Calculated properties

Task: estimate the r²SCAN result for monoclinic TlInS (C2/m).
Answer: ρ_calc 6.838 g cm⁻³, avg. NN distance rNN 2.746 Å, lattice parameter along the a axis 13.15 Å, unit cell dimension b 4.006 Å, lattice parameter c 7.465 Å and ∠(a, c) of the conventional cell 119.8 degrees

Q: What does r²SCAN give for monoclinic Ti2RuSi (Cm)?
A: The ρ_calc is 6.36 g cm⁻³, the E_hull (compound itself excluded from the hull) is 57 meV/atom, the cohesive energy per atom is 5.88 eV per atom and the total DOS at the Fermi energy is 0.38 per eV per atom.

Task: estimate the r²SCAN result for orthorhombic Pd3Pt3Cu2 (Immm).
Answer: ρ_calc 15.07 g cm⁻³, avg. NN distance rNN 2.639 Å, lattice parameter along the a axis 3.836 Å, unit cell dimension b 3.930 Å, lattice parameter c 15.08 Å and average nearest-neighbor distance around Pt (CN = 12) 2.738 Å

Task: estimate the r²SCAN result for G-phase Sc6Co16Si7.
Answer: ρ_calc 6.38 g cm⁻³, E_hull (compound itself excluded from the hull) -11 meV/atom, cohesive energy per atom 5.11 eV per atom and total DOS at the Fermi energy 0.67 per eV per atom

Task: estimate the r²SCAN result for tetragonal KTi4As3O2 (P4/mmm).
Answer: ρ_calc 4.50 g cm⁻³, E_hull (compound itself excluded from the hull) 41 meV/atom, cohesive energy per atom 5.07 eV per atom and total DOS at the Fermi energy 0.42 per eV per atom

Q: What does r²SCAN+U give for orthorhombic SrV10O15 (Cmce)?
A: The ρ_calc is 5.00 g cm⁻³ and the E_hull (compound itself excluded from the hull) is -17 meV/atom.

Task: estimate the r²SCAN result for monoclinic InGeSi (C2/m).
Answer: ρ_calc 5.02 g cm⁻³, cohesive energy per atom 3.63 eV per atom and total DOS at the Fermi energy 0.18 per eV per atom

Task: estimate the r²SCAN result for tetragonal MgPd3S4 (I4/mmm).
Answer: ρ_calc 6.01 g cm⁻³, E_hull (compound itself excluded from the hull) 188 meV/atom, cohesive energy per atom 3.81 eV per atom and total DOS at the Fermi energy 0.42 per eV per atom

Task: estimate the rev-vdW-DF2 result for orthorhombic Cu2Ga4(NH3)2Se7 (Imm2).
Answer: ρ_calc 4.43 g cm⁻³ and E_hull (compound itself excluded from the hull) 30 meV/atom

Task: estimate the r²SCAN+U result for SrMoF6 (R-3).
Answer: ρ_calc 3.57 g cm⁻³

Q: What does r²SCAN give for rhombohedral KBa3Ir2NbO12 (R3m)?
A: The ρ_calc is 7.16 g cm⁻³, the E_hull (compound itself excluded from the hull) is 3 meV/atom and the cohesive energy per atom is 5.39 eV per atom.

Task: estimate the r²SCAN result for orthorhombic FePO4 (C222_1).
Answer: ρ_calc 2.69 g cm⁻³, E_hull (compound itself excluded from the hull) 21 meV/atom and cohesive energy per atom 5.33 eV per atom
When FePO4 (phase not stated) is measured, the density is 3.04 g/cm³.

Q: What does r²SCAN+rVV10 give for amorphous Al52Hf48 oxide (remark: a learned potential made the glass)?
A: The density d is 6.74 g cm⁻³.

Q: What does r²SCAN+rVV10 give for triclinic La2SbO5 (P-1)?
A: The ρ_calc is 6.40 g cm⁻³, the E_hull (compound itself excluded from the hull) is 51 meV/atom and the cohesive energy per atom is 6.19 eV per atom.

Q: What does r²SCAN give for orthorhombic Zn2SiS2 (Imm2)?
A: The ρ_calc is 3.75 g cm⁻³, the E_hull (compound itself excluded from the hull) is 42 meV/atom and the cohesive energy per atom is 3.45 eV per atom.

Q: What does r²SCAN give for hexagonal Hf8Ti3Ta5Al12 (P6mm)?
A: The ρ_calc is 9.41 g cm⁻³, the E_hull (compound itself excluded from the hull) is -3 meV/atom, the cohesive energy per atom is 5.72 eV per atom and the total DOS at the Fermi energy is 0.42 per eV per atom.

Task: estimate the r²SCAN result for KOsO4 (I41/a).
Answer: ρ_calc 4.78 g cm⁻³, E_hull (compound itself excluded from the hull) -32 meV/atom and cohesive energy per atom 4.76 eV per atom

Q: What does r²SCAN+rVV10 give for triclinic Cu2ZnSiTeS3 (P1)?
A: The ρ_calc is 4.70 g cm⁻³, the E_hull (compound itself excluded from the hull) is 46 meV/atom and the cohesive energy per atom is 3.83 eV per atom.

Task: estimate the r²SCAN result for amorphous Co55Fe18Sc5B22 (remark: a learned potential made the glass).
Answer: density d 7.57 g cm⁻³

Task: estimate the r²SCAN result for monoclinic Cd2TeSSe4 (C2/m) (1/1 SL).
Answer: ρ_calc 5.861 g cm⁻³, avg. NN distance rNN 2.652 Å, lattice parameter along the a axis 7.552 Å, unit cell dimension b 3.841 Å, lattice parameter c 13.69 Å and ∠(a, c) of the conventional cell 90.80 degrees

Q: What does r²SCAN+rVV10 give for amorphous In39Sn38Ga23 oxide (remark: a learned potential made the glass)?
A: The density d is 6.49 g cm⁻³.

Q: What does r²SCAN+U give for CaNiScO4 (P21)?
A: The ρ_calc is 4.52 g cm⁻³ and the E_hull (compound itself excluded from the hull) is 90 meV/atom.

Q: What does r²SCAN+rVV10 give for tetragonal LaBi2O4Cl (P4/mmm)?
A: The ρ_calc is 7.76 g cm⁻³, the E_hull (compound itself excluded from the hull) is -40 meV/atom and the cohesive energy per atom is 5.00 eV per atom.

Task: estimate the r²SCAN+rVV10 result for amorphous Hf0.46Zr0.36Al0.18O1.56N0.233 (remark: a learned potential made the glass).
Answer: volumetric mass density 7.183 g cm⁻³, Young's modulus 155.277 GPa, mean coordination of the cations 5.982, average bond distance 2.089 Å and energy of formation -3.324 eV per atom